First-principles data

| Compound | Symmetry | Functional | Result |
|---|---|---|---|
| FInO3Te | P21/c | r²SCAN+rVV10 | electron m* at 36° relative to the a axis 0.85 m0; effective mass of electrons at an angle of 36° to the normal of the ab plane 1.8 m0; m_e* along b 2.6 m0 |
| Ba4O12Ta2TiZn | P4/mmm | DFT (r2SCAN) | effective mass of electrons in the (001) plane 0.43 m0 |
| monoclinic ilvaite CaFe3HO9Si2 | - | r²SCAN+U | m_e* along a 3.9 m0 |
| MnO6OsSb2 | P21/c | r²SCAN+U | m_e* along b 1.6 m0; effective mass of electrons normal to the (100) plane 2.2 m0; m_e*[001] 4.4 m0 |
| FeIn2Se4 | I-42m | r²SCAN+rVV10 | effective mass of electrons in the (001) plane 0.29 m0; m_e*[001] 0.26 m0 |
| AgNpO8Y2 | C2/m | DFT (r2SCAN) | m_e* along b 41 m0 |
| KCuMnCl6 | C2 | r²SCAN+U+rVV10 | m_e* along b 4.0 m0; electron m* at 16° relative to [101] 6.2 m0; electron m* at 16° relative to [10−1] 22 m0 |
| ordered GeTe0.75Se0.25 | R3m | r²SCAN+rVV10 | effective mass of electrons in the (001) plane 0.52 m0; m_e*[001] 0.20 m0 |
| Cs4KO6Re | C2/m | DFT (r2SCAN) | electron m* at 9° relative to [101] 0.75 m0; m_e* along b 1.1 m0; electron m* at 7° relative to [10−1] 1.7 m0 |
| BrHSSr | P63mc | r²SCAN+rVV10 | effective mass of electrons in the (001) plane 0.78 m0; m_e*[001] 0.52 m0 |
| C2O4Rb2 | P21/c | DFT (r2SCAN) | electron m* at 2° relative to the a axis 2.1 m0; m_e* along b 11 m0; effective mass of electrons at an angle of 2° to the normal of the ab plane 32 m0 |
| CoTe4Y5 | I4/m | r²SCAN+rVV10 | effective mass of electrons in the (001) plane 1.5 m0; m_e*[001] 1.3 m0 |
| AgCrF6 | P-1 | r²SCAN+U | electron m* at 6° relative to [10−1] 2.8 m0; electron effective mass m* along a direction tilted 22° from the reciprocal axis b* 8.2 m0; electron effective mass along [1−11] 24 m0 |
| AcMnO6Te | Cc | r²SCAN+U | m_e* along a 3.1 m0; m_e* along b 3.6 m0 |
| PtC4N2H16Cl6 | Immm | r²SCAN+rVV10 | m_e* along a 0.83 m0; m_e* along b 9.5 m0; m_e*[001] 12 m0 |
| BaFe2CmO5 | P4/mmm | r²SCAN+U | effective mass of electrons in the (001) plane 6.9 m0; m_e*[001] 6.6 m0 |
| Ba2AcUO6 | P21/c | r²SCAN+U | effective mass of electrons at an angle of 10° to the normal of the ab plane 1.5 m0; m_e* along b 2.6 m0; electron m* at 10° relative to the a axis 3.4 m0 |
| BiSb3Te6 | R3m | r²SCAN+rVV10 | effective mass of electrons in the (001) plane 0.15 m0; m_e*[001] 0.46 m0 |
| O6Pb2TiZr | R3m | DFT (r2SCAN) | effective mass of electrons in the (001) plane 1.8 m0; m_e*[001] 1.6 m0 |
| F10PbRa4 | R-3m | DFT (r2SCAN) | effective mass of electrons in the (001) plane 0.55 m0; m_e*[001] 0.56 m0 |
| Cl8Rb2Th | C2/m | r²SCAN+rVV10 | electron m* at 3° relative to [101] 16 m0 |
| C15H10F3N5O2 | P-1 | r²SCAN+rVV10 | electron effective mass m* along a direction tilted 16° from the reciprocal axis b* 2.5 m0; electron m* at 15° relative to the a axis 4.7 m0 |
| Ag2CsK3Sb2 | Pm | r²SCAN+rVV10 | m_e* along b 0.21 m0; electron effective mass along [10−1] 0.57 m0; electron m* at 8° relative to [101] 0.63 m0 |
| BaIn8Ni2O15 | Cmc21 | r²SCAN+U | m_e* along b 0.25 m0; m_e*[001] 0.25 m0; m_e* along a 0.26 m0 |